With PET-MAD-S 1.6 (machine-learned potential), we obtain for ordered HgS₀.₅Te₀.₅ (R3m, rhombohedral) a volume of the unit cell (hexagonal axes, 12 atoms) of 368.3 Å³ and a volume per atom of 30.69 Å³.
With PBEsol, we obtain for Pb3Cu2O5 (Immm) a cell volume V (Z = 2) of 285.2 Å³.
Calculations on C8H10Sb2 (P21/c) with HSE06+D3(BJ) yield a unit cell volume (40 atoms) of 390.5 Å³.
With r2SCAN+D3(BJ)-ATM, we obtain for FrLuO2 (P63/mmc) a conventional cell volume (Z = 2) of 146.4 Å³.